Computed values

Ti4Ni2O (Fd-3m) by r2SCAN → nearest neighbours (Ti–O) 2.10 Å, nearest neighbours (Ti–Ni) 2.43 Å
platinum disulfide (PtS2) (Pnma, orthorhombic) by r2SCAN → nearest neighbours (Pt–S) 2.38 Å
C16H14N2OS (P21, monoclinic) by r²SCAN+rVV10 → nearest neighbours (C–H) 1.08 Å, nearest neighbours (C–N) 1.16 Å, nearest neighbours (C–O) 1.21 Å, nearest neighbours (C–C) 1.37 Å, nearest neighbours (C–S) 1.74 Å
calcium yttrium fluoride CaY2F8 (C2/m, monoclinic) by r2SCAN → nearest neighbours (Y–F) 2.25 Å, nearest neighbours (Ca–F) 2.36 Å
BiMgS2Br (C2/m, monoclinic) by r2SCAN → nearest neighbours (Mg–S) 2.55 Å, nearest neighbours (Bi–S) 2.59 Å, nearest neighbours (Mg–Br) 2.68 Å
sodium thulium scandium selenide Na3TmSc2Se6 (C2/m, monoclinic) by r2SCAN → nearest neighbours (Sc–Se) 2.73 Å, nearest neighbours (Tm–Se) 2.81 Å, nearest neighbours (Na–Se) 2.94 Å
potassium thallium plutonium chloride K2TlPuCl6 (P21/c, monoclinic) by r²SCAN+U → nearest neighbours (Pu–Cl) 2.72 Å, nearest neighbours (Tl–Cl) 3.12 Å, nearest neighbours (K–Cl) 3.14 Å
Y3MnGa3 (C2/m) by r2SCAN → nearest neighbours (Mn–Ga) 2.54 Å, nearest neighbours (Ga–Ga) 2.57 Å, nearest neighbours (Y–Ga) 3.02 Å
In2MoTeO8 (Cmmm, orthorhombic) by r2SCAN → nearest neighbours (Mo–O) 1.91 Å, nearest neighbours (Te–O) 1.99 Å, nearest neighbours (In–O) 2.12 Å
strontium magnesium fluoride Sr4Mg3F14 (P-62m, hexagonal) by r2SCAN → nearest neighbours (Mg–F) 1.94 Å, nearest neighbours (Sr–F) 2.46 Å
sodium lanthanum indium bromide NaLaIn2Br6 (R3, rhombohedral) by r²SCAN+rVV10 → nearest neighbours (Na–Br) 2.89 Å, nearest neighbours (La–Br) 2.92 Å, nearest neighbours (In–Br) 3.30 Å
YCuIn (Pmma) by r2SCAN → nearest neighbours (Cu–Cu) 2.50 Å, nearest neighbours (Cu–In) 2.70 Å, nearest neighbours (Y–Cu) 2.94 Å